Computed values

r2SCAN run on Ti4AuPN2 (P-6m2) finished: C11 = 318 GPa, C12 = 117 GPa, C13 = 133 GPa, C33 = 365 GPa, C44 = 92.4 GPa